Computed values

Crystal; Space group; Functional; Calculated distance of the optical gap E_opt from 5.2 eV [eV]
cubic Ba₂ZrSnO₆; Fm3̄m, cubic; derived from G0W0 with the Bethe-Salpeter equation (from r2SCAN); 0.53